{"formula": "Gd₃FeO₆", "sg": "No. 36", "xc": "DFT (r2SCAN)", "remark": "the magnetic order is undecided", "net magnetic moment [μB per formula unit]": 9.0}
{"formula": "orthorhombic beryllium silicon nitride", "sg": "No. 33", "xc": "hybrid DFT (HSE06)", "magnetic moment per formula unit [μB]": 0.00}